formula; space group; theory; unit cell volume (hexagonal axes) [Å³]; number of atoms in the cell
In7N3Sb4; R3; DFT (r2SCAN); 1036; 42